Zr6ZnBi2 (space group P-62m) / r2SCAN / cell volume: 204.8 Å³ / number of formula units Z: 1 / volume per atom: 22.76 Å³
Pb2AsVO6 (space group P4/mmm) / PBEsol / unit cell volume: 118.2 Å³ / number of atoms in the cell: 10
tetragonal ordered NaMnP$_{0.25}$As$_{0.75}$ (space group P4mm) / PBEsol / conventional cell volume: 222.4 Å³ / number of atoms in the cell: 12 / volume per atom: 18.54 Å³
Ca6Mg3CdAl2 (space group I4mm) / r2SCAN / volume of the conventional unit cell: 686.7 Å³ / number of formula units Z: 2